At the r2SCAN level, NbWAl [Fmm2] shows a conventional cell volume (36 atoms) of 593.8 Å³ and a volume per atom of 16.49 Å³.
At the HSE06 level, RbAuF6 [R-3] shows a conventional cell volume (hexagonal axes) of 408.3 Å³ and a number of atoms in the cell of 24.